ZrRhGe (space group Pnma, #62) by r2SCAN+rVV10 -> volume of the unit cell 198.8 Å³, number of formula units Z 4